Simulation summary

PBEsol run on ordered Al₀.₇₅Ga₀.₂₅As₀.₅Sb₀.₅ (Pm, no. 6) finished: cell volume = 415.1 Å³, number of atoms in the cell = 16, volume per atom = 25.95 Å³
SevenNet-0 (machine-learned potential) run on Mg₃HgS₂Se₂ (R3m, no. 160) finished: cell volume (hexagonal axes) = 624.6 Å³, number of formula units Z = 3
r2SCAN+SOC run on Sr₃La₃AlGa₂Si₃ (C2, no. 5) finished: cell volume (24 atoms) = 679.2 Å³, volume per atom = 28.30 Å³
r2SCAN+D3(BJ) run on ZrTiSe₄Br₄ (C2, no. 5) finished: cell volume = 531.0 Å³, number of formula units Z = 2
PBEsol+D3(BJ) run on rhombohedral beta-CuCNS finished: cell volume (hexagonal axes, Z = 3) = 194.2 Å³
r2SCAN run on Sc₁₅Hf₆Hg₄Cd₂B₃₆ (C2/m, no. 12) finished: cell volume (Z = 2) = 1468 Å³, volume per atom = 11.65 Å³
r2SCAN run on MgIrZn (I4mm, no. 107) finished: cell volume = 89.01 Å³, number of atoms in the cell = 6
PET-MAD-S 1.6 (machine-learned potential) run on PtAuAg₁₀ (Cm, no. 8) finished: cell volume (24 atoms) = 414.4 Å³
r2SCAN run on Mg₃Si₉B₃₆C (R3m, no. 160) finished: cell volume (hexagonal axes) = 1442 Å³, number of formula units Z = 3
PBE run on MgRhGa₂ (Fm3̄m, no. 225) finished: cell volume (16 atoms) = 247.7 Å³
r2SCAN+D3(BJ) run on C₁₆H₁₀HgN₄S₄ (C2, no. 5) finished: cell volume = 859.6 Å³, number of atoms in the cell = 70
r2SCAN+rVV10 run on KCdPuTe₃ (Cmcm, no. 63) finished: cell volume (Z = 4) = 832.3 Å³
HSE06 run on Na2InAlSe4 (I-4) finished: cell volume = 455.7 Å³, number of formula units Z = 2, volume per atom = 28.48 Å³
r2SCAN run on Na₂Mo₂O₇ (P1̄, no. 2) finished: cell volume = 371.1 Å³, number of formula units Z = 2
r2SCAN+rVV10 run on K₂BeGeTe₄ (I4̄2m, no. 121) finished: cell volume (16 atoms) = 485.0 Å³
MS2 run on monoclinic Cu₆Sn₅ finished: cell volume (Z = 4) = 777.9 Å³, volume per atom = 17.68 Å³